Ba2 Cd1 Mg4 Ni2 Zn1 (#99) / PET-OMat-S (machine-learned potential) / cell volume V 497.3 Å³ / number of formula units Z 2
CaGdO2 (R-3m) / r²SCAN / cell volume V (hexagonal axes, Z = 3) 169.2 Å³
ordered In0.8Al0.2P0.8As0.2 (#160) / GGA-PBEsol / cell volume V (hexagonal axes) 746.3 Å³ / number of atoms in the cell 30
C1 La1 N2 O2 Y1 (#156) / LDA / cell volume V 102.1 Å³ / number of atoms in the cell 7 / volume per atom 14.59 Å³
ordered Hf2Ni2Al0.5Ga0.5Sb (#82) / r²SCAN / cell volume V 426.3 Å³ / number of atoms in the cell 24
Ga2 In1 Pd2 Sc1 (#164) / PET-OMat-S (machine-learned potential) / cell volume V (6 atoms) 107.2 Å³
Fe1 H1 O2 (#63) / PET-OMat-S (machine-learned potential) / cell volume V 145.8 Å³ / number of formula units Z 4
B2 Fe2 Mo1 (#127) / r²SCAN / cell volume V (20 atoms) 195.0 Å³ / volume per atom 9.750 Å³
Ag2 Ge1 Te3 (#36) / HSE / cell volume V (24 atoms) 756.5 Å³
Y2Mg3 (I4/mmm) / r²SCAN / cell volume V 267.6 Å³ / number of atoms in the cell 10
Al3 Co1 (#123) / GGA-PBEsol / cell volume V (4 atoms) 55.71 Å³
ordered PbS0.75Te0.25 (#160) / LDA / cell volume V (hexagonal axes) 755.4 Å³ / number of atoms in the cell 24 / volume per atom 31.47 Å³
Hf1 N1 Nb2 (#129) / r²SCAN / cell volume V (8 atoms) 120.7 Å³
F6 Mg1 Mn1 (#149) / AM05 / cell volume V 89.20 Å³ / number of atoms in the cell 8
B8 Li1 Ta3 (#191) / r²SCAN / cell volume V 110.3 Å³ / number of atoms in the cell 12
R8 Ge (#148) / r²SCAN / cell volume V (hexagonal axes) 500.4 Å³ / number of atoms in the cell 24 / volume per atom 20.85 Å³
C1 N3 Ta2 W2 (#8) / GGA-PBEsol / cell volume V 198.2 Å³ / number of atoms in the cell 16
Au1 Co3 (#221) / MACE-MPA-0 (machine-learned potential) / cell volume V (4 atoms) 50.73 Å³ / volume per atom 12.68 Å³
InAlCl6 (C2) / rev-vdW-DF2 / cell volume V 389.3 Å³ / number of formula units Z 2
Se3 Ta2 (#11) / r²SCAN / cell volume V (10 atoms) 203.4 Å³ / volume per atom 20.34 Å³
O1 Sc1 Sn1 (#129) / r²SCAN / cell volume V (6 atoms) 108.8 Å³ / volume per atom 18.14 Å³
Nd2Mo3O12 (C2/c) / r²SCAN / cell volume V (68 atoms) 989.4 Å³
O3 Sc2 (#148) / rigid-ion Morse (force field) / cell volume V (hexagonal axes) 371.1 Å³ / number of formula units Z 6
Li1 Pb1 (#187) / revTPSS / cell volume V (Z = 1) 46.59 Å³
Ge1 La1 (#63) / GGA-PBEsol / cell volume V (8 atoms) 207.8 Å³
Ge2 Ir3 La1 (#191) / GGA-PBEsol / cell volume V (6 atoms) 104.5 Å³
Ca4 N4 Re1 (#2) / GGA-PBEsol / cell volume V (18 atoms) 267.8 Å³
Al1 O4 P1 (#4) / r²SCAN+rVV10 / cell volume V (Z = 2) 175.0 Å³
F6 I1 S6 Sb1 (#13) / r²SCAN+rVV10 / cell volume V (28 atoms) 576.2 Å³ / volume per atom 20.58 Å³
Ag1 Cu2 S1 Se3 Ta1 (#8) / GGA-PBEsol / cell volume V 374.7 Å³ / number of formula units Z 2
Al1 As1 Ga1 Sb1 (#160) / GGA-PBEsol / cell volume V (hexagonal axes) 311.8 Å³ / number of formula units Z 3
As2 Bi1 In4 (#1) / PET-OMat-S (machine-learned potential) / cell volume V (14 atoms) 418.1 Å³